Simulation summary

[r2SCAN] RhTi on a SiO2 substrate (remark: a learned potential made the glass): effective metal work function = 4.100 eV, Φm of the separated electrode = 3.654 eV
[r2SCAN] Pb3Bi on amorphous ZrO2 (remark: a learned potential made the glass; this method failed a lab check: effective work function on HfO₂): effective metal work function = 4.177 eV